Computed values

We ran r2SCAN+rVV10 on amorphous Si73Ca27 oxide (remark: a learned potential made the glass; this method failed its lab check; its conductivities tend to be low) and found that its Allen-Feldman thermal conductivity at 300 K is 0.844 W/mK and its coefficient of thermal diffusivity at 300 K is 0.444 mm²/s.